Calculated properties

LaPt4Bi [F-43m]
functional: DFT-r2SCAN
calculated density: 16 g cm⁻³

Ag2BC2 [I4/mmm], on the lattice of Mg2BC2
functional: HSE12
min. optical phonon freq. at Γ (imag. as negative): -31.26 cm^-1

Sc3O2S2 [C2/m]
functional: DFT-r2SCAN
formation energy from the elements: -2.93 eV per atom

ScIrGa2 [Cmcm]
functional: DFT-HSE06
mean density of states in a window of roughly ±0.2 eV centred on EF: 0.454 states/eV per atom

MgCdSi [P4/nmm]
functional: DFT-r2SCAN
atomic volume: 21.5 Å³ per atom

Mg4Ir7Sb6 [Im-3m]
functional: DFT-r2SCAN
formation energy from the elements: -0.36 eV per atom

HfZrSi [P-62m]
functional: DFT-r2SCAN
Zr quadrupolar coupling constant CQ (absolute value): 11.0 MHz
maximum zirconium nuclear quadrupole resonance (NQR) frequency: 2.99 MHz

SrPdAl4 [Cmcm]
functional: DFT-r2SCAN
atomic volume: 19.8 Å³ per atom

potassium tellurite [P-3]
functional: r2SCAN shifted to the HSE06 gap
ordinary refractive index at 589 nm: 1.79
index of refraction for c-polarized light (589 nm): 1.68

BaHf(BO3)2 [R-3]
functional: DD-r2SCANH with spin-orbit coupling
DD-r2SCANH minimum direct gap minus fundamental gap: 0.00 eV

Mg3Pt4Cu [P4/mmm]
functional: DFT-r2SCAN
real part of the relative permittivity at 633 nm: -4.5
dielectric loss factor ε″ at 633 nm wavelength: 18

Ca4Ag2Zn [R-3m]
functional: DFT-r2SCAN
CIE L*: 84
CIELAB a* (+ red, − green): 6
b* (CIELAB color): 19
C*: 20